First-principles data

When Pd3SnSb [Cm] is calculated with r2SCAN, the main component V_zz of the EFG tensor at Sn is 29.4 ×10²¹ V/m², the asymmetry parameter of the electric field gradient at Sn is 0.15, the main component V_zz of the EFG tensor at Sb is 9.81 ×10²¹ V/m², the asymmetry parameter of the electric field gradient at Sb is 0.24, the magnitude of e²qQ/h at the Sb site is 129 MHz and the highest nuclear quadrupole resonance frequency of antimony is 38.2 MHz.